Calculations on ordered PbZr0.5Ti0.5O3 (space group #107) with PBE yield a cell volume of 281.5 Å³ and a number of atoms in the cell of 20.
With r²SCAN, we obtain for ThPN3 (space group Cmcm) a cell volume (Z = 12) of 833.4 Å³ and a volume per atom of 13.89 Å³.
Calculations on Pb16Ti15RuO48 (lead titanium ruthenium oxide) (space group #139) with r2SCANh yield a cell volume (Z = 2) of 1939 Å³ and a volume per atom of 12.12 Å³.
With PBEsol, we obtain for LuYAl2O6 (lutetium yttrium aluminum oxide) (space group #123) a cell volume of 98.60 Å³ and a number of formula units Z of 1.
Calculations on Tl2CdSnTe4 (thallium cadmium tin telluride) (space group #121) with r²SCAN yield a cell volume of 680.4 Å³ and a number of atoms in the cell of 16.
With SOGGA, we obtain for Al1 B2 N3 (space group #119) a cell volume of 86.97 Å³ and a number of atoms in the cell of 12.
Calculations on Rb2CrO4 (space group Pnma) with r2SCAN+rVV10 yield a cell volume of 501.2 Å³ and a number of formula units Z of 4.
Calculations on CaPd2SnSi (calcium palladium tin silicide) (space group #107) with MACE-MPA-0 (machine-learned potential) yield a cell volume of 202.3 Å³ and a number of atoms in the cell of 10.
With MACE-MPA-0 (machine-learned potential), we obtain for C1 Si3 (space group #115) (remark: doubtful: it relaxed to a cell whose proportions differ from the given one's by over 8%) a cell volume (Z = 1) of 57.74 Å³ and a volume per atom of 14.43 Å³.
Calculations on TiMnTe4 (titanium manganese telluride) (space group #164) with BEEF-vdW yield a cell volume of 169.0 Å³ and a number of atoms in the cell of 6.
Calculations on MnCo3Ni12 (space group P4/mmm) with MEAM (force field) yield a cell volume of 177.0 Å³ and a number of formula units Z of 1.
With LDA, we obtain for YSn3As4 (space group Pm-3m) a cell volume of 185.0 Å³, a number of formula units Z of 1 and a volume per atom of 23.13 Å³.
Calculations on NiBeSi (space group P42/mmc) with r²SCAN yield a cell volume of 70.98 Å³ and a number of formula units Z of 2.
With CHGNet 0.3.0 (machine-learned potential), we obtain for CrSnO4 (space group P213) a cell volume of 374.4 Å³, a number of formula units Z of 4 and a volume per atom of 15.60 Å³.
With PET-OMat-S (machine-learned potential), we obtain for MgV2Rh3 (space group P4/mmm) a cell volume of 85.97 Å³ and a number of atoms in the cell of 6.
With PBEsol, we obtain for the Ru-Mo compound Ru5Mo3 (space group #123) a cell volume of 115.9 Å³ and a number of atoms in the cell of 8.
Calculations on Ge2 Hf1 Ni4 Si2 Zr2 (space group #71) with SOGGA yield a cell volume (Z = 2) of 310.5 Å³.
Calculations on theta-Al2Cu with EAM (force field) yield a cell volume of 189.0 Å³, a number of formula units Z of 4 and a volume per atom of 15.75 Å³.
With PBEsol, we obtain for the Nb-Ru compound NbRu7 (space group #42) a cell volume of 440.9 Å³, a number of formula units Z of 4 and a volume per atom of 13.78 Å³.
Calculations on Ba2AgO4 (space group I4/mmm) with HSE06 yield a cell volume of 224.4 Å³, a number of atoms in the cell of 14 and a volume per atom of 16.03 Å³.
Calculations on La2HfN2Te2 (space group I4/mmm) with r²SCAN yield a cell volume (14 atoms) of 320.6 Å³.
With r²SCAN, we obtain for the Ti-Cu-Al compound Ti6CuAl5 (space group #65) a cell volume (Z = 2) of 381.8 Å³.
With r2SCAN+U, we obtain for CuVO4 (copper vanadium oxide) (space group #11) a cell volume (Z = 4) of 265.9 Å³ and a volume per atom of 11.08 Å³.
With r²SCAN, we obtain for Cu2ScGeS4 (space group Cm) a cell volume of 289.8 Å³ and a number of atoms in the cell of 16.
Calculations on CuBr (space group P63/mmc) with r²SCAN yield a cell volume of 89.08 Å³ and a number of formula units Z of 2.
Calculations on CaZrH6 (space group Pm-3) with r²SCAN yield a cell volume (8 atoms) of 62.56 Å³.
With vdW-DF3-opt1, we obtain for the Sc-Ag-Ga compound ScAgGa (space group #187) a cell volume of 53.63 Å³ and a number of atoms in the cell of 3.
With r²SCAN, we obtain for NbFeB3 (niobium iron boride) (space group #63) a cell volume of 176.4 Å³, a number of atoms in the cell of 20 and a volume per atom of 8.820 Å³.
Calculations on SnZn3S4 (tin zinc sulfide) (space group #215) with rev-vdW-DF2 yield a cell volume (Z = 1) of 183.8 Å³.
With PBEsol, we obtain for rutile TiO2 (space group #136) a cell volume of 62.11 Å³, a number of formula units Z of 2 and a volume per atom of 10.35 Å³.
Calculations on AgLi2LaP2 (silver lithium lanthanum phosphide) (space group #164) with r2SCAN+SOC yield a cell volume of 109.3 Å³ and a number of formula units Z of 1.
With BLYP, we obtain for Sr3MgO (strontium magnesium oxide) (space group #221) a cell volume of 153.6 Å³ and a number of formula units Z of 1.